Simulation summary

Q: What does PBE give for CsCl-type GaRu?
A: The volume of the conventional unit cell (Z = 1) is 27.79 Å³.

Task: estimate the HSE06 result for Ga2Hf3Ni4Sb2Zr in C2, No. 5.
Answer: volume of the conventional unit cell 421.7 Å³, number of formula units Z 2 and volume per atom 17.57 Å³

Q: What does PBEsol give for Ga4PAs3 in Pm?
A: The volume of the conventional unit cell (8 atoms) is 175.8 Å³.

Q: What does PBEsol give for intermetallic W2CoPtNi2 in P4mm, No. 99?
A: The volume of the conventional unit cell (Z = 1) is 77.25 Å³.